crystal  space group  case  theory  remark  result
Mn6CoNi  #123  -  r2SCAN  -  mean Mn Bader volume 12.3 Å^3; mean Co Bader volume 13.9 Å^3; mean Ni Bader volume 14.0 Å^3
Zr3VFe4  #123  -  r2SCAN  -  density of electronic states at ε_F 0.71 per eV per atom
Hg4RhNi  I4/mmm  -  r2SCAN  -  density of states N(E) averaged over approximately E_F ± 0.4 eV 0.411 states/eV per atom; G_VRH 40.87 GPa; modulus of elasticity (Hill average) 107.6 GPa; largest normal-mode wavenumber at the simulation cell's Brillouin-zone center 207.7 cm^-1; VRH Poisson's ratio 0.316; longitudinal wave velocity of the polycrystalline aggregate 3.421 km/s
C4H4BrKN2O3  #14  -  r²SCAN+rVV10  -  stiffness coefficient c44 5.1 GPa; stiffness coefficient c55 9.3 GPa; stiffness coefficient c66 7.4 GPa; stiffness coefficient c15 8.1 GPa; stiffness coefficient c25 1.8 GPa; stiffness coefficient c35 1.3 GPa
Sc2RhSi  Amm2  -  r2SCAN  -  unscreened plasma energy of the conduction electrons 3.25 eV; lowest of the three principal unscreened plasma energies 2.30 eV; energy of the lowest-lying plasmon 14.71 eV; −ε_1/ε_2 at 633 nm 0.10; total solar absorptance of an opaque surface 42 %; T_vis of a 10 nm film 28 %
BaBiAs2  #12  -  r²SCAN+rVV10  -  real part of the dielectric function at 633 nm 12; ε″(633 nm) 16
Sc4GaSiO  #63  -  r2SCAN  -  V_zz(O) 3.84 ×10²¹ V/m²; asymmetry parameter η of the O EFG tensor 0.01; O NQCC (absolute value) 2.38 MHz; highest O NQR frequency 0.714 MHz
Sc6Se2S  #14  -  r2SCAN  -  electron-phonon resistivity at 300 K 151.3 μΩ cm
CaAu2Si2  #139  (101) surface, top layer Au, then Si  r2SCAN  -  workfunction 4.93 eV
YAu4Bi  #191  -  r2SCAN  -  optical reflectivity R at 450 nm 61 %; optical reflectivity R at 550 nm 73 %; optical reflectivity R at 633 nm 75 %; optical reflectivity R at 650 nm 75 %
SnSiTe3  #12  -  HSE06  -  calculated energy gap 0.26 eV
EuPdTl2  #63  (100) surface, top layer EuPdTl2, then EuPdTl2  r2SCAN  -  scalar surface stress ½ Tr f (positive if tensile) 0.7 N/m
Na2Sc2Hf5N8  #164  -  r2SCAN  -  formation energy from the elements -1.78 eV per atom
PtPdNi2SiGe3  #6  uniaxially strained by -2.4% along [001], zero transverse strain  SevenNet-l3i5 (machine-learned potential)  -  E_strain 4.316 meV/atom; uniaxial normal stress (compression negative) -3.980 GPa
BaMg4Si3  #123  -  r2SCAN  -  Ba 5d PDOS at E_F (states/eV/Ba atom) 0.19; Si 3p PDOS at E_F (states/eV/Si atom) 0.17
HfO2  Pca21  Y on Hf's site  PBE0  -  acceptor ionization energy (0/−1) 0.96 eV
MoMn2P12  #15  -  r²SCAN+rVV10  -  formation energy from the elements -0.38 eV per atom
KH4C2PO6  #4  -  r2SCAN  -  phonon contribution to the Helmholtz free energy (T = 50 K) 161 meV/atom; phonon contribution to the Helmholtz free energy (T = 100 K) 159 meV/atom; phonon contribution to the Helmholtz free energy (T = 200 K) 151 meV/atom; phonon contribution to the Helmholtz free energy (T = 298 K) 138 meV/atom; phonon contribution to the Helmholtz free energy (T = 600 K) 75 meV/atom; phonon contribution to the Helmholtz free energy (T = 1000 K) -50 meV/atom
Ta5Ru3  #65  -  PBEsol  -  Debye temperature derived from elastic moduli 336.9 K
Ga2GeTe  #122  Ge_Te defect  r²SCAN+rVV10 with HSE06 band edges  further charges may be stable  unpaired electron count at charge -1 1; unpaired electron count at charge -2 0.00
bismuth oxyselenide (Bi2O2Se)  #15  H_i defect, at the chemical potential limit most favorable to the defect  r²SCAN+rVV10 with HSE06 band edges  -  formation energy (E_F = E_g/2) 0.27 eV
LiY2CrO6  #14  -  r²SCAN+U  -  magnetization 0.11 T
Hf2RuGa3  #194  -  r2SCAN  -  V_zz(Hf) 7.07 ×10²¹ V/m²; asymmetry parameter η of the Hf EFG tensor 0.00; Hf NQCC (absolute value) 576 MHz; highest Hf NQR frequency 123 MHz; V_zz(Ru) 4.68 ×10²¹ V/m²; asymmetry parameter η of the Ru EFG tensor 0.00
Sc2ZrTiCu8  I4/mmm  -  r2SCAN  -  crystal density 7.023 g/cm^3; mean nearest-neighbor separation 2.624 Å; lattice parameter along the a axis 4.585 Å; unit-cell parameter c 16.59 Å; average Cu-site bond length (10 nearest neighbors) 2.688 Å
MgSn(PO4)2  #12  -  r2SCAN  -  energy above hull (E_hull) 11 meV/atom; cohesive energy of the solid 5.30 eV per atom; crystal density 4.05 g/cm^3; E_form (SOC) -2.423 eV per atom
Ag2CuTaTe4  #111  temperature: 600, bands: hse06, carriers: holes, doping: 19  phonons at Γ and the response to a field (r²SCAN)  -  total (electronic + ionic) dielectric constant passed to AMSET 7.5; effective polar optical phonon energy 13 meV
cubic Tl2PtCl6(111) covered by zircon-type ZrSiO4(100)  -  -  r²SCAN+rVV10  -  work of separation 0.536 J/m2; minimum interfacial distance 2.68 Å; dipole-induced potential shift at the interface 0.299 eV
Ta2WB2  #127  -  BEEF-vdW  -  density of states N(E) averaged over approximately E_F ± 0.2 eV 0.224 states/eV per atom
zircon-type ScPO4  I41/amd  -  r2SCAN  -  Sc 3d orbital occupancy per atom 1.1; band center ε_3d − E_VBM of occupied Sc states -3.32 eV; P 3p orbital occupancy per atom 1.0; band center ε_3p − E_VBM of occupied P states -5.23 eV; O 2p orbital occupancy per atom 5.0; band center ε_2p − E_VBM of occupied O states -2.85 eV
2H-moly disulfide  #194  S_Mo defect  r²SCAN+rVV10 with HSE06 band edges  The perfect crystal gains by a distortion that a defect or a carrier set off in another calculation, so it is probably unstable at 0 K, and these numbers are for the undistorted form  ZPL position for hole capture by a center of charge -1 0.81 eV; reorganisation energy λ for hole capture by a centre of charge -1 0.03 eV; free-to-bound emission peak (radiative hole capture, initial q = -1) 0.78 eV; emission linewidth at 300 K for hole capture by the -1 charge state 0.09 eV
Zn5S3Se2  #160  uniaxially strained by -1.5% along [0001]  vdW-DF2  -  calculated min. direct gap 1.113 eV
SrSb2F12  #5  -  r²SCAN+rVV10 shifted to the HSE06 gap  -  optical absorption edge at 1 μm⁻¹ (direct transitions only) 7.45 eV; calculated offset of the absorption onset above the band gap 0.14 eV; optical absorption edge at 10 μm⁻¹ (direct transitions only) 8.03 eV; direct absorption coefficient at 589 nm 0.00 per μm; photovoltaic efficiency limit of a 0.5 μm film from direct optical transitions 0.0 %